{"formula": "tetragonal YPt3P (100)", "sg": "#99", "case": "YPt-terminated, with Pt2P beneath", "xc": "r²SCAN", "vacuum work function [eV]": 3.75}
{"formula": "monoclinic LaAuSn2", "sg": "#11", "xc": "r²SCAN", "C46 [GPa]": 8.0}
{"formula": "tetragonal Y2Ni4InGa3", "sg": "#115", "xc": "r²SCAN", "4d-projected electron count per Y site in the occupied bands": 2.0, "Y 4d-band center vs. E_F (occupied states) [eV]": -2.50, "3d-projected electron count per Ni site in the occupied bands": 8.9, "Ni 3d-band center vs. E_F (occupied states) [eV]": -1.91, "5s-projected electron count per In site in the occupied bands": 1.1, "In 5s-band center vs. E_F (occupied states) [eV]": -6.22}
{"formula": "triclinic SrCo2(AsO4)2", "sg": "#2", "case": "at 300 K", "xc": "r2SCAN+U", "κ_L along a in a single 100 nm grain [W/(m·K)]": 1.4, "κ_L ∥ b (within one 100 nm grain) [W/(m·K)]": 1.2, "lattice thermal conductivity along the c axis within a single 100 nm grain [W/(m·K)]": 1.2}